Computed values

Calculations on a film of P4/nmm LaOCl(001) on monolayer InSe with r2SCAN+rVV10 (remark: an idealized interface; this method failed its lab check) yield an inverse interfacial capacitance density at fixed ionic positions of 13.1 m²/F and an EOT adder in the frozen-ion approximation of 4.5 angstrom. With r2SCAN+rVV10, we obtain for a film of C2/c Ta$_2$O$_5$(100) on monolayer MoS$_2$ (remark: carriers leaked into the film; an idealized interface; this method failed its lab check) an inverse interfacial capacitance density at fixed ionic positions of 8.6 m²/F and an EOT adder in the frozen-ion approximation of 3.0 angstrom.